Simulation summary

Q: What does r2SCAN with HSE06 band edges give for the Ta_Mg defect in magnesium tantalate in No. 60 (growth conditions giving the lowest defect formation energy) (remark: further charges may be stable)?
A: The E_f(q = +3, EF = E_VBM) is -11.92 eV, the E_f(q = +2, EF = E_VBM) is -7.69 eV, the E_f(q = +1, EF = E_VBM) is -2.93 eV, the E_f(q = 0, EF = E_VBM) is 2.15 eV, the E_f(q = -1, EF = E_VBM) is 7.31 eV and the E_f(q = -2, EF = E_VBM) is 12.35 eV.